First-principles data

Compound; Space group; Method; N(EF) [per eV per atom]
Ca₂ScNi₇P₃ (calcium scandium nickel phosphide); I4̄m2; r2SCAN meta-GGA; 0.49
Sc-Mg-Ag compound Sc₃MgAg; Cmcm; r2SCAN meta-GGA; 0.72
Zr-Ti-Mo-Rh compound ZrTiMoRh; P4mm; r2SCAN meta-GGA; 0.85
Sc6GaTe3S2; C2/m; r2SCAN meta-GGA; 0.48
Ti₄NiSi (titanium nickel silicide); P4/mcc; r2SCAN meta-GGA; 0.80
Ba-Au-Al compound Ba₂AuAl; R3m; r2SCAN+rVV10; 0.68
Mg-Cu-In compound MgCu₈In₃; P3m1; r2SCAN meta-GGA; 0.24
Gd-Pt compound GdPt; Pnma; r2SCAN meta-GGA; 0.53
Ag3Cd4; Immm; r2SCAN meta-GGA; 0.24
Sc-Co-Pt-Ga compound Sc₂CoPtGa₄; Amm2; r2SCAN meta-GGA; 0.51
Mg-Sn-Bi compound Mg₄SnBi; C2/m; r2SCAN meta-GGA; 0.37
V-Ni-Ga compound VNi₆Ga; P4/mmm; r2SCAN meta-GGA; 0.19
CaRhGe₃ (calcium rhodium germanide); Cmmm; r2SCAN meta-GGA; 0.40
Sc-Ni-Bi compound Sc₁₂Ni₆Bi; Im3̄; r2SCAN meta-GGA; 1.05
In-Sn-Bi compound In₄Sn₄Bi₃; P1̄; r2SCAN+rVV10; 0.47
Ti-Sn-Bi compound Ti₁₂Sn₃Bi; Pmmm; r2SCAN meta-GGA; 0.78